Computed values

At the DFT-r2SCAN level, monoclinic Sc4Cr2Al3C3 (space group #15) shows a distance to the convex hull of 126 meV per atom, an atomisation energy per atom of 5.14 eV atom⁻¹, a total density of states (TDOS) at EF of 0.35 per eV per atom, a Sommerfeld parameter γ from the bare DOS at EF of 10.0 mJ/(mol K²) and a crystal density of 3.76 g cm⁻³.
According to DFT-r2SCAN, orthorhombic La2Rh2Sb (space group #71) has a distance to the convex hull of 68 meV per atom, an atomisation energy per atom of 5.24 eV atom⁻¹, a total density of states (TDOS) at EF of 0.45 per eV per atom, a Sommerfeld parameter γ from the bare DOS at EF of 5.35 mJ/(mol K²), a crystal density of 8.63 g cm⁻³ and a formation energy with SOC of -0.982 eV atom⁻¹.
According to DFT-r2SCAN, cubic MgIr7 (space group #225) has a distance to the convex hull of 0.0 meV per atom, an atomisation energy per atom of 6.60 eV atom⁻¹, a total density of states (TDOS) at EF of 0.73 per eV per atom, a Sommerfeld parameter γ from the bare DOS at EF of 13.84 mJ/(mol K²), a crystal density of 19.95 g cm⁻³ and a formation energy with SOC of -0.162 eV atom⁻¹.
At the DFT-r2SCAN level, orthorhombic CuZn6Ga2 (space group #71) shows a distance to the convex hull of 92 meV per atom, an atomisation energy per atom of 1.99 eV atom⁻¹, a total density of states (TDOS) at EF of 0.30 per eV per atom, a Sommerfeld parameter γ from the bare DOS at EF of 6.30 mJ/(mol K²) and a crystal density of 6.63 g cm⁻³.